formula	space group	functional	result
Zr2AlSe	Cmcm	r2SCAN	elastic constant (C11) 151 GPa; elastic constant (C12) 59.5 GPa; elastic constant (C13) 106 GPa; elastic constant (C22) 174 GPa; elastic constant (C23) 56.0 GPa; elastic constant (C33) 186 GPa
InGa5NPSb4	Pmm2	HSE06	formation energy -0.17 eV per atom